Calculated properties

crystal; symmetry; functional; remark; result
SnAu2Ag; No. 25; PET-OMat-S (machine-learned potential); -; unit cell volume (8 atoms) 156.9 Å³
w-aluminium nitride; -; MACE-MPA-0+D3(BJ) (machine-learned potential); -; unit cell volume (4 atoms) 41.67 Å³
AlSc2LuN4; No. 160; PET-OMAD-S (machine-learned potential); -; "unit cell volume (hexagonal axes) 259.7 Å³; number of formula units Z 3"
magnesium carbodiimide (MgCN2); No. 166; DFT (r2SCAN); -; "unit cell volume (hexagonal axes) 129.6 Å³; number of formula units Z 3"
RbBS3; No. 14; DFT (r2SCAN); -; "unit cell volume (20 atoms) 478.6 Å³; volume per atom 23.93 Å³"
Y2Ga; I4/mcm; DFT (PBEsol); -; "unit cell volume 313.0 Å³; number of formula units Z 4; volume per atom 26.08 Å³"
KHAs2O6; C2; hybrid DFT (HSE06); -; "unit cell volume 328.8 Å³; number of atoms in the cell 20"
CoIrRu; No. 156; PET-OMat-S (machine-learned potential); -; "unit cell volume 79.17 Å³; number of atoms in the cell 6"
Ti2ZrBa3O9; No. 38; rigid-ion Morse (force field); doubtful; unit cell volume (30 atoms) 404.0 Å³
Ni2RuMo; No. 139; hybrid DFT (HSE06); -; "unit cell volume 98.07 Å³; number of formula units Z 2; volume per atom 12.26 Å³"
Ru6YLaB4; No. 191; DFT (LDA); -; "unit cell volume 153.6 Å³; number of formula units Z 1; volume per atom 12.80 Å³"
SnCdCu2Se3Te; No. 39; DFT (r2SCAN); -; "unit cell volume (32 atoms) 830.4 Å³; volume per atom 25.95 Å³"
Fe2TiZrH2; No. 12; r2SCAN+rVV10; doubtful: the cells may be in different spin or electronic states, so their differences needn't come from the stated change; "unit cell volume 243.9 Å³; number of formula units Z 4"
InLuRb2F6; No. 225; r2SCAN+rVV10; -; unit cell volume (40 atoms) 808.8 Å³
LiCl; F-43m; DFT (r2SCAN); -; unit cell volume (Z = 4) 163.5 Å³
CeBaO2F2; No. 160; SevenNet-l3i5 (machine-learned potential); -; unit cell volume (hexagonal axes, 18 atoms) 305.5 Å³
Pt2La3Si3; No. 63; DFT (r2SCAN); -; "unit cell volume (32 atoms) 746.2 Å³; volume per atom 23.32 Å³"
GeSc2Se2Te2; No. 166; DFT (r2SCAN); -; "unit cell volume (hexagonal axes) 630.7 Å³; number of atoms in the cell 21"
pyrite-type platinum dibismuthide; No. 205; PET-OMat-S (machine-learned potential); -; unit cell volume (Z = 4) 319.7 Å³
rhombohedral cesium tribromogermanate; No. 160; DFT (LDA); doubtful; "unit cell volume (hexagonal axes, 15 atoms) 474.4 Å³; volume per atom 31.63 Å³"
Zn2Cu8Mn; No. 2; DFT (r2SCAN); -; unit cell volume (Z = 1) 133.0 Å³
lithium hexachlorohafnate (Li2HfCl6); No. 12; r2SCAN+rVV10; -; "unit cell volume 401.4 Å³; number of formula units Z 2; volume per atom 22.30 Å³"
AlB2-type Al2Th; -; MACE-MPA-0 (machine-learned potential); -; "unit cell volume (3 atoms) 69.83 Å³; volume per atom 23.28 Å³"
AgCuAl4; P4/mmm; DFT (PBEsol); -; "unit cell volume 103.8 Å³; number of formula units Z 1"
AuAg2Sr; No. 139; r2SCAN-L; -; unit cell volume (8 atoms) 181.8 Å³
Zr4SnTe5; C2/m; r2SCAN+rVV10; -; "unit cell volume (Z = 2) 575.2 Å³; volume per atom 28.76 Å³"
GaCuRh2; No. 225; DFT (PBEsol); -; unit cell volume (16 atoms) 207.1 Å³
FeCo3Ga2; P4/mmm; PET-OMat-S (machine-learned potential); -; "unit cell volume 71.18 Å³; number of atoms in the cell 6"
Bi2InN3; P-3m1; DFT (PBE); -; "unit cell volume 189.1 Å³; number of formula units Z 2; volume per atom 15.76 Å³"
V6C3N; R3; GFN1-xTB (tight binding); -; "unit cell volume (hexagonal axes, Z = 3) 302.2 Å³; volume per atom 10.07 Å³"
CuIr2B2; No. 164; DFT (r2SCAN); -; unit cell volume (5 atoms) 56.10 Å³
In2Al5GaTe4S4; Cm; rVV10; -; "unit cell volume 892.4 Å³; number of formula units Z 2"